DFT results

Ta6W3Ru (P21/m), 99Ru Mössbauer spectrum / r²SCAN / Ru isomer shift relative to Ru metal 0.01 mm/s / Ru quadrupole coupling constant -0.09 mm/s / main component V_zz of the EFG tensor at Ru -1.18 ×10²¹ V/m² / quadrupole asymmetry parameter for ruthenium 0.59